Simulation summary

Crystal; Space group; Theory; Result
Ra2ZnTeO6; Fm-3m; GGA-PBEsol; cell volume per atom 14.0 Å³ per atom
CaScGa2; Amm2, #38; r²SCAN; "imaginary part of the interband dielectric function at 3 eV 9.4; imaginary part of the interband dielectric function at 5 eV 8.7"